DFT results

Ba₂CaBi₂CuF₁₄ [C2/c] by r2SCAN+U -> principal EFG component Vzz at the Cu site -22.0 ×10²¹ V/m², quadrupole asymmetry parameter for copper 0.59, magnitude of the Cu quadrupole coupling constant 117 MHz, highest ν_NQR(Cu) 61.7 MHz
Cs₂K₃NiAs₂ [P6₃/mmc] by r2SCAN+rVV10 -> total magnetic moment per atom 0.00 μB/atom
CoTa₄Te₄ [Pbam] by r2SCAN+rVV10 -> electron occupation of the 5p subshell per tellurium atom 4.3, EF-referenced center of mass of the occupied Te 5p partial DOS -3.16 eV
Ru₂OBr₂Cl₄ [C2/m], (10-1) surface plane by r2SCAN+rVV10 -> surface energy γ 0.17 J/m^2
Cs₂UO₄ [I4/mmm] by HSE06 hybrid DFT -> high-frequency dielectric constant ε∞ 3.51, refractive index n 1.87, linear birefringence 0.133, reflectivity below the band gap 0.093, electronic polarisability 15.8 Å³ per formula unit
MgZn₂Al₂ [I4/mmm] by r2SCAN meta-GGA -> modulus of rigidity (G) 32.3 GPa, elastic modulus 84.5 GPa, ν 0.31, density ρ 3.96 g/cm^3, bulk modulus of elasticity 72.5 GPa, elastic anisotropy (universal index) 1.3
KLaGeSe4 [P21] by r2SCAN and r2SCAN+rVV10 -> highest infrared-active longitudinal optical mode frequency 315 cm^-1
a-Ge₃₂S₄₈Te₂₀ by r2SCAN+rVV10 (remark: a learned potential made the glass) -> density ρ 3.65 g/cm^3
Ca₅AuSi₂ [Fmmm], Na-on-Ca substitution (Na_Ca) (site 2 of 3), substituted fraction x = 1/20 by MS-B86bl -> DOS within ~0.4 eV of EF 0.536 states/eV per atom
Co3Ge2 [R-3m] by r2SCAN meta-GGA (remark: doubtful) -> atomic volume 13.0 Å^3/atom
half-Heusler YNiBi [F-43m] by r2SCAN+SOC (remark: The undoped crystal's own electrons and holes change the coefficient by 10 μV/K or more up to 10¹⁸ per cm³ at 300 K, up to 10¹⁹ at 600 K and up to 10²⁰ at 900 K, and the second set's often at heavier doping and lower temperature too. Those values, of which some even have their sign reversed, hang on the gap, and on giving electrons and holes the same relaxation time. HSE06 gives these bands a gap of 0.17 eV) -> thermoelectric power of the undoped crystal at room temperature with density-of-states scattering 358 uV/K, thermoelectric power of the undoped crystal at 600 K with density-of-states scattering 190 uV/K, thermoelectric power of the undoped crystal at 900 K with density-of-states scattering 128 uV/K
Ba₃CoMn₂O₉ [C2/m] by r2SCAN+U and PBEsol+U -> static dielectric constant ε0 21.0
K2CO3 [P21/c] by r2SCAN meta-GGA -> electron Fröhlich coupling constant 4.24, polaronic binding energy of a conduction electron 180 meV, polaron mass for electrons 1.7 m0, hole–LO-phonon Fröhlich coupling αh 14.9, average longitudinal optical (LO) phonon energy 40 meV
CaCuN [P42/mmc] by r2SCAN+SOC (remark: The undoped crystal's own electrons and holes change the coefficient by 10 μV/K or more up to 10¹⁹ per cm³ at 600 K and up to 10²⁰ at 900 K, and the second set's often at heavier doping and lower temperature too. Those values, of which some even have their sign reversed, hang on the gap, and on giving electrons and holes the same relaxation time. r2SCAN usually makes a gap too narrow. HSE06 gives these bands a gap of 1.36 eV) -> thermoelectric power of the undoped crystal at room temperature with density-of-states scattering -693 uV/K, thermoelectric power of the undoped crystal at 600 K with density-of-states scattering -348 uV/K, thermoelectric power of the undoped crystal at 900 K with density-of-states scattering -261 uV/K
Cr₃Rh₄Ge [I4/mmm] by r2SCAN meta-GGA -> total magnetic moment per atom 0.00 μB/atom
ScVSbO6 [C2/c], at 600 K by r2SCAN+U -> cubic anharmonic force as a percentage of the harmonic force at classical thermal displacements 20, four-phonon scattering as a percentage of all scattering of heat-carrying phonons 6, tunnelling contribution as a percentage of thermal conductivity 21
ZrTe [P4/nmm], under biaxial strain of -1.2% in the (001) plane by vdW-DF3-opt1 -> E_strain 5.191 meV atom⁻¹, average of the two in-plane principal stresses (tension taken as positive) -2.664 GPa
a-Hf₀.₇₂Sr₀.₂₈O₁.₇₂ by r2SCAN+rVV10 (remark: a learned potential made the glass; this method failed its lab check; its conductivities tend to be low) -> Allen–Feldman κ at 600 K 0.830 W/(m·K)
Ti₂AlC (0001) [P6₃/mmc] on top of SiC (111)B [F-43m] by r2SCAN+rVV10 (remark: this method failed a lab check: work of separation) -> ideal work of separation 6.46 J/m^2
CaRuIr2Ga4 [R-3m] by r2SCAN meta-GGA -> second-order elastic constant C11 263 GPa, second-order elastic constant C12 116 GPa, second-order elastic constant C13 56.7 GPa, second-order elastic constant C33 126 GPa, second-order elastic constant C44 59.3 GPa, second-order elastic constant C14 -29.2 GPa
Ca₂Al₂Hf₂O₉ [Pbcn], O vacancy (V_O), crystallographic site 8d, x/a = 0.01, y/b = 0.23, z/c = 0.93 by r2SCAN with HSE06 band edges (remark: further charges may be stable) -> zero-phonon line energy E_ZPL for capture of a hole by the defect with charge 0 3.78 eV, lattice relaxation energy for hole capture by the 0 charge state 1.23 eV, average phonon energy for hole capture in charge state 0 64 meV, lower limit on the Huang–Rhys factor for hole capture by a center of charge 0 19.4, classical barrier for nonradiative hole capture in charge state 0 1.32 eV, luminescence band maximum for radiative capture of a hole by the defect with charge 0 2.55 eV
GaNbO₄ [C2/m], biaxially strained by +1.5% in the (001) plane, cell otherwise fixed by DFT (PBEsol) -> E_strain 7.094 meV atom⁻¹, average of the two in-plane principal stresses (tension taken as positive) 5.853 GPa
scheelite-type SrZnF₄, interstitial Zn (Znᵢ) by HSE06 hybrid DFT (remark: further charges may be stable) -> trap level Et − Ev (0/2+) 5.55 eV, trap depth Ec − Et (0/2+) 2.05 eV
CoRh₂PtAl₄ [R-3m] by r2SCAN meta-GGA -> total magnetic moment per atom 0.20 μB/atom